Within r2SCAN+rVV10, MgH4TeO6 (space group P1) is found to have a volume of the unit cell of 99.60 Å³ and a number of atoms in the cell of 12.